First-principles data

ordered In0.5Al0.5Sb (space group P-4m2, No. 115), on the lattice of GaAlSb2 by DFT (LDA) → electron band mass 0.27 m_0
zinc-blende ZnS (space group F-43m), at 2.5 GPa by DFT-PBEsol → electron band mass 0.17 m_0; vs lab value: ZnS (cubic, F-43m) at ambient pressure: electron mass 0.34 m_e
marcasite-type OsP2 by DFT-r2SCAN → electron band mass 0.80 m_0
ordered Ge0.5Si0.5C (space group P-6m2, No. 187), -3% uniaxial strain along [1-100], other dimensions held by PBE+D3 → electron band mass 0.53 m_0
soda niter (NNaO3) by DFT (LDA) → electron band mass 2.42 m_0
SiAsH (space group P21/m) by DFT-r2SCAN → electron band mass 0.34 m_0
Sr3CaS4 (space group Pm-3m) by GLLB-SC → electron band mass 0.44 m_0
Br6Cu2Te (space group R-3, No. 148) by r²SCAN+rVV10 → electron band mass 0.88 m_0
zincblende BP, at 10 GPa by PBE+D3 → electron band mass 0.31 m_0; vs lab value: BP (zincblende, F-43m) at ambient pressure: electron mass 0.67 m_e (300 K)
Al2GaN4Sc (space group P3m1, No. 156) by DFT-r2SCAN → electron band mass 0.92 m_0
ordered Sn0.5Si0.5O2 (space group Cmmm, No. 65) by DFT-r2SCAN → electron band mass 0.31 m_0
zincblende CSi, at 6 GPa by GFN1-xTB (tight binding) → electron band mass 0.42 m_0; vs lab value: CSi (zincblende, F-43m) at ambient pressure: electron mass 0.31 m_e